Simulation summary

DFT (r2SCAN) gives Zr2Ti5Co2Pd (space group P4/mbm) a distance to the convex hull of 52 meV per atom, a cohesive energy Ec of 5.09 eV atom⁻¹, a DOS at EF of 1.06 per eV per atom, a γ_band of 25.0 mJ/(mol K²) and a D_calc of 6.45 g/cm³.

r2SCAN+U gives CaCo(CO3)2 (space group R-3) a vibrational entropy S_vib at T = 50 K of 9 J/(mol K), a vibrational entropy S_vib at T = 100 K of 40 J/(mol K), a vibrational entropy S_vib at T = 200 K of 108 J/(mol K), a vibrational entropy S_vib at T = 298 K of 165 J/(mol K), a vibrational entropy S_vib at T = 600 K of 292 J/(mol K) and a vibrational entropy S_vib at T = 1000 K of 404 J/(mol K).

DFT (r2SCAN) predicts that SrAg3Rh4O12 (space group Im-3) has a distance to the convex hull of 19 meV per atom, a cohesive energy Ec of 4.26 eV atom⁻¹, a DOS at EF of 0.34 per eV per atom, a γ_band of 15.8 mJ/(mol K²) and a D_calc of 7.67 g/cm³.

DFT (r2SCAN) predicts that SrSnGeO5 (space group C2/c) has a vibrational entropy S_vib at T = 50 K of 12.0 J/(mol K), a vibrational entropy S_vib at T = 100 K of 43.2 J/(mol K), a vibrational entropy S_vib at T = 200 K of 108.0 J/(mol K), a vibrational entropy S_vib at T = 298 K of 162.4 J/(mol K), a vibrational entropy S_vib at T = 600 K of 281.6 J/(mol K) and a vibrational entropy S_vib at T = 1000 K of 377.6 J/(mol K).

DFT (r2SCAN) gives Hf2GeAs3 (space group P-4m2) a distance to the convex hull of 20 meV per atom, a cohesive energy Ec of 4.99 eV atom⁻¹, a DOS at EF of 0.31 per eV per atom, a γ_band of 4.44 mJ/(mol K²), a D_calc of 9.74 g/cm³ and an E_form (SOC) of -0.785 eV atom⁻¹.

PBEsol+DMFT gives V4HfSiN2 (space group P-6m2) an electronic heat capacity coefficient of 20.280 mJ/(mol K²).

DFT (r2SCAN) gives SrFe2In9 (space group P6/mmm) a distance to the convex hull of 95 meV per atom, a cohesive energy Ec of 2.80 eV atom⁻¹, a DOS at EF of 0.32 per eV per atom, a γ_band of 9.0 mJ/(mol K²) and a D_calc of 7.11 g/cm³.

r2SCAN+rVV10 gives Mg3BiSb (space group P3m1) an isochoric heat capacity CV at T = 50 K of 48.0 J/(mol K), an isochoric heat capacity CV at T = 100 K of 86.0 J/(mol K), an isochoric heat capacity CV at T = 200 K of 111.5 J/(mol K), an isochoric heat capacity CV at T = 298 K of 118.5 J/(mol K), an isochoric heat capacity CV at T = 600 K of 123.0 J/(mol K) and an isochoric heat capacity CV at T = 1000 K of 124.0 J/(mol K).